First-principles data

According to MACE-MPA-0 (machine-learned potential), the orthorhombic Be3ZnO4(010) surface [Amm2] (17.0 Å film) has a surface formation energy of 1.18 J m-2. At the DFT-r2SCAN level, tetragonal Rb2RhH5 [P42nm] shows a volumetric mass density of 2.87 g/cm³ and an atomisation energy per atom of 2.57 eV/atom. According to DFT-r2SCAN, trigonal Cu3ScS3 [P-31c] has a magnetic moment per atom of 0.00 μB/atom. According to DFT-PBE, Ba2ZnN2 [I4/mmm] has a harmonic mean of the directional hole effective masses of 0.715 m0.